DFT results

We ran HSE06 hybrid DFT on Hᵢ in tetragonal scheelite bismuth orthovanadate and found that its (+/0) defect level above the top of the valence band is 2.08 eV and its (+/0) defect level below the bottom of the conduction band is 1.20 eV.

We ran HSE06 hybrid DFT on the (101̄1) facet of AlSc₃O₆ (space group R3̄) (a half-occupied layer of Sc termination above O and ScO₂, from the bulk band edges) and found that its surface ionization potential (IP) is 7.36 eV.

When Y₂CaTe₂Se₂ (space group P2/m) is calculated with r²SCAN+rVV10, the stiffness matrix element C11 is 87.3 GPa, the stiffness matrix element C12 is 23.2 GPa, the stiffness matrix element C13 is 26.2 GPa, the stiffness matrix element C22 is 84.0 GPa, the stiffness matrix element C23 is 22.6 GPa and the stiffness matrix element C33 is 61.8 GPa.

When Si_Mg in olivine-type Mg₂SiS₄ (4a (0, 0, 0)) is calculated with HSE06 hybrid DFT, the (2+/+) defect level above the top of the valence band is 1.68 eV, the (2+/+) defect level below the bottom of the conduction band is 2.35 eV, the (+/0) defect level above the top of the valence band is 1.85 eV and the (+/0) defect level below the bottom of the conduction band is 2.17 eV.

In experiments on V2AlC (P63/mmc), the band gap is 0 eV (MAX phase, a metal, no gap). When vanadium aluminum carbide MAX phase is calculated with TM, the calculated band-gap energy is 0.00 eV.

When Pm_Na in sodium zinc phosphate (space group P2₁/c) (in the growth environment that most promotes this defect) is calculated with r²SCAN with HSE06 band edges (remark: further charges may be stable), the formation energy at the VBM for charge state +2 is -4.32 eV, the formation energy at the VBM for charge state +1 is 0.18 eV and the formation energy at the VBM for charge state 0 is 4.59 eV.

When the (010) facet of AuBaSbTe₃ (space group P2₁/m) (8.9 Å thick) is calculated with vdW-DF2 (remark: doubtful: it includes the strain energy of another functional's geometry), the specific surface energy is 0.22 J/m².

When HfH2S (space group R3m) is calculated with r2SCAN meta-GGA, the electron effective mass for density of states calculations is 2.4 m₀, the N_C (300 K) is 9.6e+19 cm⁻³, the energy of the next conduction band above the lowest one is 0.00 eV, the hole effective mass m_p* is 0.25 m₀, the valence band DOS mass is 0.66 m₀ and the effective DOS N_v (T = 300 K) is 1.3e+19 cm⁻³.

We ran r²SCAN+rVV10 on the (0001) facet of Bi₂Sb₂S₃ (space group R3̄m) (S termination above Bi and, on the other side, Sb termination above Sb) and found that its avg. surface energy γ_s is 0.18 J/m², its cleavage energy is 22.2 meV/Å^2 and its average isotropic surface stress (positive = tensile) is 0.6 N/m.

We ran r2SCAN meta-GGA on Cu₆HfSc₅ (space group Cmmm) and found that its plasma energy ħω_p is 4.14 eV, its v_F,rms is 4.27 ×10⁵ m/s, its ρ_0 × λ is 12.9 ×10⁻¹⁶ Ω m², its ω_p,min is 3.74 eV, its largest principal plasma frequency is 4.38 eV and its product of resistivity and electron mean free path along the most favourable axis is 11.9 ×10⁻¹⁶ Ω m².

When SrPdSn4 (space group Cmcm) is calculated with r2SCAN meta-GGA, the unscreened Drude plasma energy is 4.66 eV, the smallest eigenvalue of the unscreened plasma frequency tensor is 4.39 eV, the lowest bulk plasmon energy is 12.84 eV, the plasmonic quality factor −ε_1/ε_2 at 633 nm is 0.77, the solar energy absorption of an opaque layer is 29 % and the visible light transmittance of a 10 nm film is 22 %.

When WNb₂Se₄S₂ (space group R3m) is calculated with r²SCAN+rVV10, the stiffness matrix element C11 is 180 GPa, the stiffness matrix element C12 is 56.5 GPa, the stiffness matrix element C13 is 9.9 GPa, the stiffness matrix element C33 is 49.4 GPa, the stiffness matrix element C44 is 10.9 GPa and the stiffness matrix element C14 is 0.9 GPa.

When Sc₂Fe₆N (space group P4/mmm) is calculated with DFT (PBEsol), the average volume per atom is 11.6 Å3/atom.

When C₁₉H₂₅NO₈ (space group P1) is calculated with r²SCAN+rVV10, the conduction-band effective mass is 3.00 m₀.

When SrLi₂SiTe₄ (space group I4̄2m) is calculated with r²SCAN+rVV10, the energy separation ΔE to the next valence band is 0.45 eV.

When the ScGa₂/cadmium sulfide (0001) interface is calculated with r2SCAN meta-GGA, the interface energy is -0.39 J/m².